DFT results

formula & symmetry & theory & remark & direct optical absorption onset E_onset at 1 μm⁻¹ [eV] & theoretical E_onset − Eg [eV] & direct optical absorption onset E_onset at 10 μm⁻¹ [eV] & coefficient of direct absorption for 589 nm light [per μm] & limiting efficiency of a 0.5-micrometre-thick solar cell based on the direct absorption spectrum [%] \\
\hline
SnGaO2Cl & P2_1/m, No. 11 & r2SCAN+rVV10 shifted to the HSE06 gap & - & 4.15 & 0.16 & 4.63 & 0.00 & 0.0 \\
AgRb2PS4 & P-1, No. 2 & r2SCAN+rVV10 shifted to the HSE06 gap & - & 3.63 & 0.19 & 4.45 & 0.00 & 0.8 \\
ZnMg2O3 & Cmc2_1, No. 36 & r2SCAN shifted to the HSE06 gap & - & 4.34 & 0.04 & 4.94 & 0.00 & 0.0 \\
Al2SrSe2S2 & Cccm, No. 66 & r2SCAN+rVV10 shifted to the HSE06 gap & - & 4.68 & 0.25 & 5.24 & 0.00 & 0.0 \\
Cs2(O2)F6 & P1 & r2SCAN shifted to the HSE06 gap & - & 2.85 & 0.01 & 2.96 & 0.00 & 6.3 \\
Ho2CrO6 & C2/c & r2SCAN shifted to the HSE06 gap & 4f levels left out & 3.10 & 0.06 & 3.30 & 0.00 & 3.6 \\
SnSrBr4 & P2/m, No. 10 & r2SCAN+rVV10 shifted to the HSE06 gap & - & 3.66 & 0.34 & 4.20 & 0.00 & 0.6 \\
TcAcO4F2 & P1, No. 1 & r2SCAN shifted to the HSE06 gap & - & 4.91 & 0.01 & 5.00 & 0.00 & 0.0 \\
Th2Te3O11 & P21/c & r2SCAN shifted to the HSE06 gap & - & 4.34 & 0.11 & 4.81 & 0.00 & 0.0 \\
V2TlCs3O8 & P-3m1, No. 164 & r2SCAN shifted to the HSE06 gap & - & 4.06 & 0.09 & 5.05 & 0.00 & 0.0 \\
Rb3Cl2F & Immm, No. 71 & r2SCAN+rVV10 shifted to the HSE06 gap & - & 6.36 & 0.05 & 7.42 & 0.00 & 0.0 \\
ordered LiHg0.5Zn0.5F3 & R3, No. 146 & r2SCAN shifted to the HSE06 gap & - & 5.18 & 0.57 & 5.85 & 0.00 & 0.0 \\
SrTcF6 & R-3m & r2SCAN shifted to the HSE06 gap & - & 5.91 & 1.60 & 6.97 & 0.00 & 0.0 \\
cotunnite hafnium oxide & - & r2SCAN shifted to the HSE06 gap & - & 5.89 & 0.91 & 6.62 & 0.00 & 0.0 \\
Mn2Tl3Cl2F5 & I4/mmm, No. 139 & r2SCAN+U+rVV10 shifted to the HSE06 gap & - & 4.09 & 0.10 & 4.86 & 0.00 & 0.0 \\
TmNa3Si2O7 & P6_3, No. 173 & r2SCAN shifted to the HSE06 gap & 4f levels left out & 6.49 & 0.75 & 7.07 & 0.00 & 0.0 \\